DFT results

MgIr₂Al₂ (P4/mbm) by r2SCAN meta-GGA → unit cell volume 151.1 Å³, number of formula units Z 2
Ba₃CoO₅ (I4/mcm) by r2SCAN+U → unit cell volume (Z = 4) 618.1 Å³, volume per atom 17.17 Å³
ScNi₁₂B₆ (R3̄m) by r2SCAN meta-GGA → unit cell volume (hexagonal axes) 551.2 Å³, number of atoms in the cell 57, volume per atom 9.670 Å³
Ti₂Pt₂GeSi (R3m) by PET-MAD-S 1.6+D3(BJ) (machine-learned potential) → unit cell volume (hexagonal axes, 18 atoms) 304.5 Å³, volume per atom 16.91 Å³